DFT results

At the HSE06 level, HgGa$_{2}$S$_{2}$Se$_{2}$ (C2, #5) shows a calculated minimum direct energy gap of 2.155 eV. At the r²SCAN level, LaIn$_{2}$Ge$_{2}$ (lanthanum indium germanide) (P-3m1, #164) shows a product of resistivity and electron mean free path along the least favourable axis of 92.3 ×10⁻¹⁶ Ω m². According to r²SCAN, the Y-Mg-Cu-In compound YMgCuIn (F-43m, #216) has an optical dielectric constant (real part, 633 nm) of 2.8 and an ε$_{2}$ at 633 nm of 13. At the r²SCAN level, Zr$_{2}$GeTe (R3m, #160) shows a net magnetic moment μ of 0.0 μ_B/atom. At the r²SCAN level, CsNaPuF$_{6}$ (cesium sodium plutonium fluoride) (P-31c, #163) shows an on-site magnetic moment m_Pu of 3.50 Bohr magnetons. According to r2SCAN+rVV10, ReNCl4 (I4) (remark: The polarisation is more than these shifts could carry, so its branch is doubtful) has a calculated band gap of the nonpolar reference structure of 0.57 eV. According to r2SCAN+rVV10, RbNaCaCl$_{4}$ (rubidium sodium calcium chloride) (Imma, #74) has a zz component of the Rb electric-field-gradient tensor in its principal axis system of -5.76 ×10²¹ V/m², an electric field gradient asymmetry η at the rubidium nucleus of 0.11, a Rb quadrupolar coupling magnitude of 18.6 MHz, a highest pure quadrupole resonance frequency of rubidium of 9.32 MHz, a zz component of the Na electric-field-gradient tensor in its principal axis system of 1.04 ×10²¹ V/m² and an electric field gradient asymmetry η at the sodium nucleus of 0.36. At the r²SCAN level, CsPbNpO$_{6}$ (cesium lead neptunium oxide) (Imma, #74) shows a r2SCAN band gap without spin-orbit coupling of 1.24 eV. According to DD-RSH-CAM, P$_\text{Si}$ in ilmenite-type MgSiO$_{3}$ has an ε(+1/−1) − E$_{v}$ of 7.51 eV and an E$_{c}$ − ε(+1/−1) of 2.69 eV. At the BEEF-vdW level, the Mg-Ta-Ir compound Mg$_{3}$TaIr$_{4}$ (P4/mmm, #123) shows a formation energy from the elements of -0.6 eV/atom. At the r²SCAN level, PdPtGa (Pnma) shows a mean Bader atomic volume of palladium of 15.4 Å^3, a mean Bader atomic volume of platinum of 18.1 Å^3 and a mean Bader atomic volume of gallium of 10.7 Å^3. According to r²SCAN, Sc$_{7}$Ir$_{2}$Te$_{2}$ (scandium iridium telluride) (Imm2, #44) has a free-carrier plasma frequency of 1.40 eV, a Fermi velocity v$_{F}$ (rms) of 1.76 ×10⁵ m/s, an electrical resistivity times electron MFP of 48.3 ×10⁻¹⁶ Ω m², a minimum unscreened plasma frequency of 0.62 eV, a largest principal plasma frequency of 2.05 eV and a resistivity–mean free path product along the best axis of 24.0 ×10⁻¹⁶ Ω m².